CaPO3F [Cc, monoclinic] by DFT-r2SCAN → energy of formation -3.04 eV per atom
NaFeSn2O6 [Pm] by r2SCAN+U → net moment 0.00 μB per atom
KNaCd2P2 [Pmma, orthorhombic] by rev-vdW-DF2 → calculated band gap 0.17 eV
K2NaAlO3 [Cmme, orthorhombic], site: K by r2SCAN+U ΔSCF, scaled to measurement → estimated energy of Eu²⁺'s lowest 4f-5d absorption 2.48 eV